Calculated properties

compound; space group; functional; result
zircon-type lutetium vanadate; I4₁/amd, tetragonal; DFT (LDA); "cell volume V 293.5 Å³; number of atoms in the cell 24"
W3Pd; Pm-3n; rSCAN; "cell volume V 124.6 Å³; number of formula units Z 2; volume per atom 15.58 Å³"
Fe10GaB3; Fm-3m; DFT-r2SCAN; "cell volume V 1204 Å³; number of atoms in the cell 112; volume per atom 10.75 Å³"
GeLaPd₂Sb; P4/nmm, tetragonal; WC; "cell volume V 208.9 Å³; number of formula units Z 2"
PdPtRhTa; I4̄m2, tetragonal; DFT-HSE06; "cell volume V 119.8 Å³; number of atoms in the cell 8"
Hf₃NNb; Pm3̄m, cubic; revTPSS; "cell volume V 86.29 Å³; number of formula units Z 1"
AlTa; P6₃/mmc, hexagonal; DFT-PBEsol; "cell volume V (Z = 2) 67.41 Å³; volume per atom 16.85 Å³"
LiOSr; P4/nmm, tetragonal; DFT-r2SCAN; "cell volume V 109.4 Å³; number of atoms in the cell 6; volume per atom 18.24 Å³"
Cu2In; C2/c; DFT-r2SCAN; cell volume V (12 atoms) 177.4 Å³
Ir₃RhSn₄Sr₂; P4̄m2, tetragonal; DFT-r2SCAN; "cell volume V 222.5 Å³; number of formula units Z 1"
rutile niobium(IV) oxide; -; DFT-r2SCAN; "cell volume V 70.62 Å³; number of atoms in the cell 6"
strontium boride; Pm3̄m, cubic; DFT-PBEsol; "cell volume V 72.82 Å³; number of formula units Z 1"
C₄SiTi₂W; Pm, monoclinic; DFT-HSE06; "cell volume V (16 atoms) 195.3 Å³; volume per atom 12.20 Å³"
rhodochrosite (manganous carbonate); -; DFT-PBE; "cell volume V (hexagonal axes, Z = 6) 315.2 Å³; volume per atom 10.51 Å³"
C₂GeRe₄SiY₂; Amm2, orthorhombic; DFT-PBEsol; "cell volume V 310.8 Å³; number of formula units Z 2; volume per atom 15.54 Å³"
O₇W₂Zr; Pc, monoclinic; r2SCAN+rVV10; "cell volume V 947.2 Å³; number of atoms in the cell 80; volume per atom 11.84 Å³"
Se₅SnWZn; C2, monoclinic; r2SCAN+rVV10; "cell volume V (64 atoms) 1562 Å³; volume per atom 24.40 Å³"
BaCdI4; P4/nbm; HSE06+D3; "cell volume V 483.2 Å³; number of formula units Z 2"
BaPd₂Si₂; I4/mmm, tetragonal; DFT-r2SCAN; "cell volume V (Z = 2) 216.8 Å³; volume per atom 21.68 Å³"
InNaO; P4/mmm, tetragonal; MACE-MPA-0 (machine-learned potential); cell volume V (3 atoms) 50.20 Å³
CoGeMn₂; Imm2, orthorhombic; DFT-r2SCAN; "cell volume V 105.0 Å³; number of atoms in the cell 8"
AuCuLiPd; P4/nmm, tetragonal; DFT-r2SCAN; cell volume V (Z = 2) 111.4 Å³
As₂Mn₂Sr; P3̄m1, trigonal; rVV10; "cell volume V 113.0 Å³; number of atoms in the cell 5"
wurtzite gallium monoarsenide; -; DFT-r2SCAN; cell volume V (Z = 2) 91.12 Å³